{"compound": "alpha-Al2O3", "space_group": "R-3c, no. 167", "method": "PBE0", "ΔEf [eV per atom]": -3.17, "lab value": "formation enthalpy -1675.7 kJ/mol (rhombohedral, 298 K)"}
{"compound": "Cd2PbSiAs4", "space_group": "I-42m, no. 121", "method": "PET-MAD-S 1.6 (machine-learned potential)", "ΔEf [eV per atom]": -0.11}
{"compound": "CaNF", "space_group": "P-1, no. 2", "method": "r²SCAN", "ΔEf [eV per atom]": -2.36}
{"compound": "Ta5W2CN6", "space_group": "P3m1, no. 156", "method": "optB86b-vdW", "remark": "doubtful: it includes the strain energy of another functional's geometry", "ΔEf [eV per atom]": -0.92}